Computed values

PET-OMat-S (machine-learned potential) run on PtNi2GeSi2 [Pmm2, #25] finished: conventional cell volume = 160.2 Å³, number of atoms in the cell = 12, volume per atom = 13.35 Å³
PBEsol run on NbRu3Si4 [R3, #146] finished: cell volume V (hexagonal axes, Z = 3) = 324.2 Å³
HISS run on Zn2Sn2As3Sb [C2, #5] finished: unit-cell volume (16 atoms) = 423.1 Å³, volume per atom = 26.44 Å³
r2SCAN run on RuMo [Cmmm] finished: conventional cell volume (Z = 6) = 176.6 Å³, volume per atom = 14.72 Å³
SevenNet-l3i5 (machine-learned potential) run on MnCu5Al [P4/mmm, #123] (remark: not the ground state) finished: volume of the unit cell (7 atoms) = 93.96 Å³
r2SCAN+rVV10 run on W2CoCu [Pmm2, #25] finished: conventional cell volume = 52.50 Å³, number of atoms in the cell = 4, volume per atom = 13.12 Å³
r2SCAN+SOC run on Ba3RaF8 [Pm-3m, #221] finished: unit cell volume = 243.2 Å³, number of formula units Z = 1
PBE run on Ca2Cr2Rh3C4 [Fmmm, #69] finished: unit cell volume = 553.1 Å³, number of atoms in the cell = 44
PBE run on Si3C2Ge [P3m1, #156] finished: volume of the conventional unit cell = 158.6 Å³, number of formula units Z = 2, volume per atom = 13.22 Å³
rev-vdW-DF2 run on Hf2PtS2TeSe3 [Cm, #8] finished: cell volume = 428.4 Å³, number of formula units Z = 2
PET-MAD-S 1.6 (machine-learned potential) run on CdI2-type rhodium ditelluride finished: conventional cell volume = 74.23 Å³, number of formula units Z = 1, volume per atom = 24.74 Å³
r2SCAN+SOC run on V4Pt5Pd [P4/mmm, #123] finished: cell volume (Z = 1) = 141.8 Å³, volume per atom = 14.18 Å³